Computed values

Formula & Method & Remark & Result \\
\hline
a-(SiO$_{2}$)$_{0.714}$(Al$_{2}$O$_{3}$)$_{0.099}$(TiO$_{2}$)$_{0.121}$(ZrO$_{2}$)$_{0.066}$ & r2SCAN+rVV10 & a learned potential made the glass & ⟨Z*⟩ of Al 2.77 e; ⟨Z*⟩ of O -1.75 e; ⟨Z*⟩ of Si 3.34 e; ⟨Z*⟩ of Ti 3.69 e; ⟨Z*⟩ of Zr 4.44 e \\
a-Si$_{0.65}$La$_{0.35}$O$_{0.64}$N$_{0.79}$ & r2SCAN+rVV10 & a learned potential made the glass & ⟨Z*⟩ of La 4.04 e; ⟨Z*⟩ of N -2.57 e; ⟨Z*⟩ of O -2.24 e; ⟨Z*⟩ of Si 3.14 e \\